At the r2SCAN level, Cu3AsS4 in Pmn21 shows a crystallographic density Dx of 4.52 g cm⁻³, a ΔE vs. competing phases of 24 meV per atom and a cohesive energy (E_coh) of 3.58 eV atom⁻¹. Experimentally, it has a density of 4.463 g/cm³ (enargite, 299 K).